DFT results

| Compound | Symmetry | Theory | Remark | Excess enthalpy over a mechanical mixture of F-43m HgTe and F-43m HgS [meV/atom] |
|---|---|---|---|---|
| Hg4TeS3 | P-43m | r2SCAN meta-GGA | doubtful: it includes the strain energy of another functional's geometry | 23.19 |
| Hg2TeS | P-4m2 | GGA-PBE | - | 29.21 |